Simulation summary

Mg3Zn3Al8 (Immm)
functional: r²SCAN
interband ε2 (0.5 eV): 111
interband ε2 (0.75 eV): 95
interband ε2 (1 eV): 70
interband ε2 (1.25 eV): 55
interband ε2 (1.5 eV): 54
interband ε2 (2 eV): 41

SrAg2GaSn (I4mm)
functional: r²SCAN
interband ε2 (0.5 eV): 38
interband ε2 (0.75 eV): 24
interband ε2 (1 eV): 12
interband ε2 (1.25 eV): 13
interband ε2 (1.5 eV): 14
interband ε2 (2 eV): 12

Pd₉Al₂Te (P4/mmm, No. 123)
functional: r²SCAN
interband ε2 (3 eV): 13
interband ε2 (5 eV): 5.3

MgRh₃Al₂ (P3̄m1, No. 164)
functional: r²SCAN
interband ε2 (3 eV): 11
interband ε2 (5 eV): 4.4

TiIrIn (C2/m)
functional: r²SCAN
interband ε2 (3 eV): 15
interband ε2 (5 eV): 13

Sc₄Ni₂PtAu (R3̄m, No. 166)
functional: r²SCAN
interband ε2 (0.5 eV): 93
interband ε2 (0.75 eV): 25
interband ε2 (1 eV): 16
interband ε2 (1.25 eV): 9.1
interband ε2 (1.5 eV): 6.9
interband ε2 (2 eV): 7.3

Zr₂TiZnC (P4/mmm, No. 123)
functional: r²SCAN
interband ε2 (0.5 eV): 50
interband ε2 (0.75 eV): 18
interband ε2 (1 eV): 17
interband ε2 (1.25 eV): 18
interband ε2 (1.5 eV): 19
interband ε2 (2 eV): 18

LaAl₄ (I4/mmm, No. 139)
functional: r²SCAN
interband ε2 (3 eV): 19
interband ε2 (5 eV): 7.2

Ir₂GeAs (Pmc2₁, No. 26)
functional: r²SCAN
interband ε2 (0.5 eV): 2.0
interband ε2 (0.75 eV): 5.5
interband ε2 (1 eV): 7.7
interband ε2 (1.25 eV): 12
interband ε2 (1.5 eV): 18
interband ε2 (2 eV): 15

Rh₂Zn₂Ga (P4/mbm, No. 127)
functional: r²SCAN
interband ε2 (0.5 eV): 12
interband ε2 (0.75 eV): 10
interband ε2 (1 eV): 9.2
interband ε2 (1.25 eV): 10
interband ε2 (1.5 eV): 18
interband ε2 (2 eV): 14

LaPt₂Ga₂ (P4/nmm, No. 129)
functional: r²SCAN
interband ε2 (3 eV): 7.9
interband ε2 (5 eV): 7.7

LaGeSi (I4̄m2, No. 119)
functional: r²SCAN
interband ε2 (0.5 eV): 71
interband ε2 (0.75 eV): 47
interband ε2 (1 eV): 40
interband ε2 (1.25 eV): 36
interband ε2 (1.5 eV): 26
interband ε2 (2 eV): 15

Ba₂CuGa₄Ge₃ (P4̄m2, No. 115)
functional: r²SCAN
interband ε2 (0.5 eV): 64
interband ε2 (0.75 eV): 38
interband ε2 (1 eV): 32
interband ε2 (1.25 eV): 25
interband ε2 (1.5 eV): 28
interband ε2 (2 eV): 20

Ca₃Au₄Ga₄ (Immm, No. 71)
functional: r²SCAN
interband ε2 (3 eV): 3.9
interband ε2 (5 eV): 6.5

Ba3Ag2P4 (C2/m)
functional: r2SCAN+rVV10
interband ε2 (3 eV): 9.7
interband ε2 (5 eV): 6.6

TiNi3Al2 (P-3m1)
functional: r²SCAN
interband ε2 (3 eV): 14
interband ε2 (5 eV): 9.0

Sr₃Pd (Cmcm, No. 63)
functional: r2SCAN+rVV10
interband ε2 (3 eV): 4.4
interband ε2 (5 eV): 2.2

Sc₃Pd₂Ga₉ (Immm, No. 71)
functional: r²SCAN
interband ε2 (0.5 eV): 59
interband ε2 (0.75 eV): 42
interband ε2 (1 eV): 38
interband ε2 (1.25 eV): 31
interband ε2 (1.5 eV): 36
interband ε2 (2 eV): 34

Ag₂GaSn (P4/mmm, No. 123)
functional: r²SCAN
interband ε2 (3 eV): 7.9
interband ε2 (5 eV): 3.9

Cr₄Mn₅Al (P4/mmm, No. 123)
functional: r²SCAN
interband ε2 (0.5 eV): 57
interband ε2 (0.75 eV): 22
interband ε2 (1 eV): 16
interband ε2 (1.25 eV): 15
interband ε2 (1.5 eV): 16
interband ε2 (2 eV): 13

Ti4Zn2O (Fd-3m)
functional: r²SCAN
interband ε2 (0.5 eV): 50
interband ε2 (0.75 eV): 37
interband ε2 (1 eV): 35
interband ε2 (1.25 eV): 33
interband ε2 (1.5 eV): 28
interband ε2 (2 eV): 21

Ta₄CoAs (P4/mcc, No. 124)
functional: r²SCAN
interband ε2 (3 eV): 22
interband ε2 (5 eV): 14

Pd₄Cu₂Ag (R3̄m, No. 166)
functional: r²SCAN
interband ε2 (3 eV): 10
interband ε2 (5 eV): 5.5

HfTiN (C2/m, No. 12)
functional: r²SCAN
interband ε2 (0.5 eV): 41
interband ε2 (0.75 eV): 26
interband ε2 (1 eV): 23
interband ε2 (1.25 eV): 21
interband ε2 (1.5 eV): 17
interband ε2 (2 eV): 15